DFT results

Cs3SbAt (space group C2/m); r2SCAN+rVV10; Bader volume averaged over Cs sites 40.9 Å3; Bader volume averaged over Sb sites 56.6 Å3; Bader volume averaged over At sites 68.4 Å3
C17H10F4N2 (space group P-1); r2SCAN+rVV10; Bader volume averaged over C sites 9.4 Å3; Bader volume averaged over H sites 6.4 Å3; Bader volume averaged over N sites 13.3 Å3; Bader volume averaged over F sites 14.7 Å3
Cs2CeGe3O9 (space group P63/m); DFT (r2SCAN); Bader volume averaged over Cs sites 36.4 Å3; Bader volume averaged over Ce sites 15.9 Å3; Bader volume averaged over Ge sites 8.1 Å3; Bader volume averaged over O sites 17.6 Å3
Ti2O2(PO4) (space group C2/m); r2SCAN+U; Bader volume averaged over Ti sites 9.6 Å3; Bader volume averaged over P sites 2.8 Å3; Bader volume averaged over O sites 19.7 Å3
MgZnBr4 (space group C2/m); r2SCAN+rVV10; Bader volume averaged over Mg sites 5.8 Å3; Bader volume averaged over Zn sites 11.4 Å3; Bader volume averaged over Br sites 34.2 Å3
K2LiSrCl5 (space group Cmc21); r2SCAN+rVV10; Bader volume averaged over K sites 20.8 Å3; Bader volume averaged over Li sites 3.7 Å3; Bader volume averaged over Sr sites 18.5 Å3; Bader volume averaged over Cl sites 35.2 Å3
MgCo3O(PO4)3 (space group P-1); r2SCAN+U; Bader volume averaged over Mg sites 5.5 Å3; Bader volume averaged over Co sites 8.1 Å3; Bader volume averaged over P sites 2.8 Å3; Bader volume averaged over O sites 14.2 Å3
SrIn2 (space group Imma); DFT (r2SCAN); Bader volume averaged over Sr sites 21.9 Å3; Bader volume averaged over In sites 33.9 Å3
SrNi5Zn7 (space group Imm2); DFT (r2SCAN); Bader volume averaged over Sr sites 16.1 Å3; Bader volume averaged over Ni sites 13.5 Å3; Bader volume averaged over Zn sites 13.8 Å3
La3BC3 (space group Cmcm); DFT (r2SCAN); Bader volume averaged over La sites 21.4 Å3; Bader volume averaged over B sites 4.9 Å3; Bader volume averaged over C sites 20.1 Å3
BaPtCl4 (space group I-4m2); r2SCAN+rVV10; Bader volume averaged over Ba sites 25.9 Å3; Bader volume averaged over Pt sites 26.5 Å3; Bader volume averaged over Cl sites 30.8 Å3
Cs3PbIn3Br8 (space group R-3m); r2SCAN+rVV10; Bader volume averaged over Cs sites 39.5 Å3; Bader volume averaged over Pb sites 25.6 Å3; Bader volume averaged over In sites 33.0 Å3; Bader volume averaged over Br sites 42.6 Å3
ordered ZrAs0.5P0.5 (space group P63/mmc); DFT (r2SCAN); Bader volume averaged over Zr sites 14.0 Å3; Bader volume averaged over As sites 26.4 Å3; Bader volume averaged over P sites 23.5 Å3
CaAl2Se4 (space group Cccm); r2SCAN+rVV10; Bader volume averaged over Ca sites 15.0 Å3; Bader volume averaged over Al sites 5.9 Å3; Bader volume averaged over Se sites 36.5 Å3
Ca4PdAg (space group C2/c); DFT (r2SCAN); Bader volume averaged over Ca sites 19.8 Å3; Bader volume averaged over Pd sites 44.3 Å3; Bader volume averaged over Ag sites 58.1 Å3
BaLuAgSe2S (space group Cmcm); r2SCAN+rVV10; Bader volume averaged over Ag sites 19.2 Å3; Bader volume averaged over Ba sites 26.1 Å3; Bader volume averaged over Lu sites 14.5 Å3; Bader volume averaged over Se sites 32.2 Å3; Bader volume averaged over S sites 25.5 Å3